Q: What does DFT (r2SCAN) give for V6SiSb (space group Pm-3)?
A: The energy above the ground-state hull is 25 meV per atom, the cohesive energy is 4.77 eV per atom, the total density of states (TDOS) at E_F is 1.06 per eV per atom, the unenhanced Sommerfeld coefficient γ is 20.00 mJ/(mol K²), the crystal density is 6.84 g/cm3 and the formation enthalpy with spin-orbit coupling is -0.368 eV per atom.

Q: What does DFT (r2SCAN) give for Cr6ZrP4 (space group P-6m2)?
A: The energy above the ground-state hull is 30 meV per atom, the cohesive energy is 4.24 eV per atom, the total density of states (TDOS) at E_F is 0.44 per eV per atom, the unenhanced Sommerfeld coefficient γ is 11.3 mJ/(mol K²) and the crystal density is 5.95 g/cm3.